Calculated properties

formula; symmetry; functional; remark; energy difference ΔE with respect to the Imm2 ordered configuration [meV atom⁻¹]
orthorhombic RbKMg2BiSb; Pmm2; rMS-RPBEl; doubtful: it includes the strain energy of another functional's geometry; -0.534